DFT results

DFT-r2SCAN gives trigonal Ce$_3$Al$_4$Si$_6$ in No. 164 an average atomic basin volume of cerium from Bader analysis of 21.8 Å³, an average atomic basin volume of aluminum from Bader analysis of 8.4 Å³ and an average atomic basin volume of silicon from Bader analysis of 29.0 Å³.
DFT-r2SCAN gives tetragonal MgSn$_3$ in No. 139 a colour parameter L* of 94, a redness (a*) of -1, a CIELAB b* of 0.00 and a chroma (C*$_{ab}$) of 1.
SevenNet-0 (machine-learned potential) predicts that LiSrCuF6 in P312 (+2.25% uniaxial strain along [1-100], other dimensions held) has a lowest optical phonon frequency at Γ (imaginary shown as negative) of 85.36 cm⁻¹.
r2SCAN+U predicts that monoclinic Ca$_2$ZrWO$_6$ in No. 14 has a ⟨μ$_{spin}$(W)⟩ including induced moments of 2 Bohr magnetons.
r2SCAN+rVV10 predicts that orthorhombic SrCaAgTe$_3$ in No. 63 has an imaginary part of the interband dielectric function at 3 eV of 0.74 and an imaginary part of the interband dielectric function at 5 eV of 8.4.
DFT-r2SCAN gives hexagonal ZrMn$_6$GaGe$_5$ in No. 187 a magnetic moment of 0.00 μB per atom.
DFT-HSE06 predicts that a (100) slab of tetragonal Ba$_2$FeO$_3$F in No. 129 (outermost layer Ba$_2$FeO$_3$F, subsurface Ba$_2$FeO$_3$F, from the bulk band edges) has a surface IP of 4.50 eV.
r2SCAN+rVV10 predicts that triclinic C$_{10}$H$_{10}$F$_6$O in No. 2 has an average C Bader charge of 0.46 e, an average H Bader charge of 0.06 e, an average O Bader charge of -1.19 e and an average F Bader charge of -0.67 e.
DFT-r2SCAN gives a (100) slab of cubic ZrV$_2$O$_7$ in No. 205 a surface energy of 0.52 J m-2.
DFT-r2SCAN gives monoclinic La$_2$AlN$_3$ in No. 15 a highest polar longitudinal optical phonon frequency of 888 cm⁻¹.
DFT-r2SCAN gives tetragonal CaAu$_6$Si$_2$ in No. 123 a Ca-3d N(E$_F$) per eV per Ca atom of 0.24, an Au-5d N(E$_F$) per eV per Au atom of 0.085 and a Si-3p N(E$_F$) per eV per Si atom of 0.32.
DFT-r2SCAN predicts that a (100) slab of tetragonal V$_4$Zn$_5$ in No. 139 (outermost layer 2 Zn, subsurface V) has a direction-averaged surface stress (tensile positive) of 1.2 N/m.